First-principles data

| crystal | symmetry | functional | result |
|---|---|---|---|
| HfAgZn2 | Fm-3m | GGA-PBEsol | conventional cell volume 255.7 Å³; number of formula units Z 4 |
| Sc3InN4 | Pm-3m | PET-OMAD-S (machine-learned potential) | unit cell volume 92.24 Å³; number of formula units Z 1; volume per atom 11.53 Å³ |
| LiAgB2O4 | I-4 | GGA-PBEsol | unit cell volume 135.2 Å³; number of formula units Z 2 |
| RuCu2 | Cmcm | MACE-MPA-0 (machine-learned potential) | volume of the conventional unit cell 152.1 Å³; number of atoms in the cell 12 |
| Mg5Pt6Cu | Immm | r²SCAN | cell volume (Z = 2) 361.7 Å³ |
| hexagonal diamond Si | - | optB88-vdW | volume of the conventional unit cell 83.99 Å³; number of atoms in the cell 4; volume per atom 21.00 Å³ |
| SrCa3S4 | Cmmm | BEEF-vdW | unit cell volume 398.0 Å³; number of formula units Z 2 |
| CdZnNI | R3m | GGA-PBE | volume of the unit cell (hexagonal axes, Z = 3) 238.4 Å³ |
| ZrTi3W2Si4 | Amm2 | GGA-PBEsol | unit cell volume 300.8 Å³; number of atoms in the cell 20 |
| Ce2ZrO6 | P-3m1 | r²SCAN | volume of the unit cell (Z = 1) 113.2 Å³ |
| HfWTi2Si4 | Pm | AM05 | unit-cell volume (Z = 1) 117.8 Å³; volume per atom 14.72 Å³ |
| CsTlCu2Cl4 | I222 | MACE-MPA-0+D3(BJ) (machine-learned potential) | unit-cell volume (Z = 2) 488.1 Å³ |